First-principles data

Q: What does DFT (PBE) give for antifluorite Ir2P?
A: The ΔE_f is -0.40 eV/atom.